DFT results

r2SCAN+rVV10 gives magnesium tin nitride (MgSnN2) [P3m1] a volume of the unit cell of 49.68 Å³ and a number of formula units Z of 1. HSE06 predicts that CdZrSi2O7 [C2] has a unit cell volume of 271.9 Å³ and a number of formula units Z of 2. r2SCAN gives Zr2NbPt [P4/mmm] a cell volume of 75.96 Å³, a number of formula units Z of 1 and a volume per atom of 18.99 Å³. PBE predicts that HfSnO4 [P2/c] has a volume of the conventional unit cell (12 atoms) of 171.6 Å³. r2SCAN+rVV10 predicts that RbCrSe2 [R-3m] has a unit cell volume (hexagonal axes, 12 atoms) of 292.7 Å³ and a volume per atom of 24.39 Å³. TM predicts that Ag7Si [Fm-3m] has a unit cell volume (Z = 4) of 526.1 Å³. r2SCAN gives Ca2Mg2AsSe2Cl [Imm2] a unit cell volume of 377.6 Å³ and a number of formula units Z of 2. r2SCAN+rVV10 predicts that dilanthanum tritelluride (La2Te3) [I-42d] has a unit cell volume of 2699 Å³ and a number of formula units Z of 16. r2SCAN+rVV10 predicts that Ba2MnUTe5 [Cmc21] has a unit cell volume (36 atoms) of 1284 Å³. PBEsol predicts that FeCo2 [I4/mmm] has a unit cell volume (6 atoms) of 64.33 Å³ and a volume per atom of 10.72 Å³. PBEsol gives Mo2MnAlGe5 [C2] a volume of the conventional unit cell (Z = 2) of 256.3 Å³. r2SCAN+rVV10 predicts that Hg3Au2S4 [P-42c] has a volume of the unit cell (Z = 2) of 438.8 Å³. r2SCAN predicts that scheelite-type NaSmW2O8 [I-4] has a cell volume V of 313.7 Å³ and a number of atoms in the cell of 24. r2SCAN gives Mg2CuIn2 [Ibam] a unit cell volume (Z = 4) of 421.2 Å³. r2SCAN gives FrIn2Cl3 [I4/mmm] a volume of the conventional unit cell of 454.3 Å³, a number of atoms in the cell of 12 and a volume per atom of 37.86 Å³. PET-OMAD-S (machine-learned potential) predicts that In2NP [P3m1] has a cell volume of 80.74 Å³ and a number of formula units Z of 1.